With GGA-PBEsol, we obtain for NiAs-type chromium monotelluride a unit cell volume (4 atoms) of 84.17 Å³.

Calculations on bismuth indate in #161 with r²SCAN yield a unit cell volume (hexagonal axes, 30 atoms) of 435.0 Å³.

With SevenNet-l3i5 (machine-learned potential), we obtain for NbTaCuNaO₆ in #146 a unit cell volume (hexagonal axes, Z = 3) of 354.0 Å³.

Calculations on rock-salt LiCl in Fm-3m with PET-OMAD-S (machine-learned potential) yield a unit cell volume of 129.9 Å³, a number of formula units Z of 4 and a volume per atom of 16.23 Å³.

Calculations on Mo5Cr11 in Pm with r2SCAN+rVV10 yield a unit cell volume of 218.2 Å³, a number of formula units Z of 1 and a volume per atom of 13.64 Å³.

Calculations on CdTe in I4/mmm with GGA-PBE yield a unit cell volume of 114.9 Å³ and a number of atoms in the cell of 4.

Calculations on GeSnO₂ in #99 with rev-vdW-DF2 yield a unit cell volume of 64.05 Å³, a number of formula units Z of 1 and a volume per atom of 16.01 Å³.

With RPBE, we obtain for chromium nitride in #194 a unit cell volume (Z = 2) of 33.06 Å³.

Calculations on TiHfGe₂O₈ in #71 with DFT-LDA yield a unit cell volume of 244.8 Å³ and a number of formula units Z of 2.

Calculations on Ti₇Mg₂O₁₅ in #11 with r2SCAN+U yield a unit cell volume of 552.5 Å³, a number of atoms in the cell of 48 and a volume per atom of 11.51 Å³.

With HSE, we obtain for B2 nickel monoaluminide a unit cell volume (2 atoms) of 23.49 Å³.

With HSE, we obtain for V₂SrBa₂O₈ in #166 a unit cell volume (hexagonal axes) of 603.2 Å³ and a number of formula units Z of 3.

With r²SCAN, we obtain for Ta₃Ca₄NaS₁₂ in #122 a unit cell volume of 2152 Å³, a number of atoms in the cell of 80 and a volume per atom of 26.90 Å³.

Calculations on CoBa₂B₂O₆ in #12 with PBE+U yield a unit cell volume (22 atoms) of 286.4 Å³ and a volume per atom of 13.02 Å³.

With r2SCAN+rVV10, we obtain for MnCuRbTe₂ in #119 a unit cell volume (Z = 2) of 280.2 Å³.

Calculations on CsCl-type RhIn in Pm-3m with MACE-MPA-0 (machine-learned potential) yield a unit cell volume of 33.95 Å³, a number of formula units Z of 1 and a volume per atom of 16.97 Å³.

Calculations on Pd5Ga2 in Pnma with r²SCAN yield a unit cell volume of 410.5 Å³ and a number of formula units Z of 4.

With r²SCAN, we obtain for Sn₂AlAu₃ in #6 a unit cell volume of 122.1 Å³ and a number of formula units Z of 1.

With r²SCAN, we obtain for WO3 in R-3c a unit cell volume (hexagonal axes) of 313.7 Å³ and a number of formula units Z of 6.

With r²SCAN, we obtain for Rh₅Mg₆ in #139 a unit cell volume (22 atoms) of 336.6 Å³ and a volume per atom of 15.30 Å³.

With GGA-PBEsol, we obtain for SiGe₅C₆ in #157 a unit cell volume of 143.8 Å³ and a number of formula units Z of 1.

With r2SCAN+rVV10, we obtain for Ba3AgBi6Se13 in P21/m a unit cell volume (Z = 2) of 1343 Å³.

Calculations on Al₂RhMn in #123 with r²SCAN yield a unit cell volume (4 atoms) of 54.16 Å³.

Calculations on Ge₂H₆Cl₅SeTa in #36 with rVV10 yield a unit cell volume of 1176 Å³, a number of formula units Z of 4 and a volume per atom of 19.60 Å³.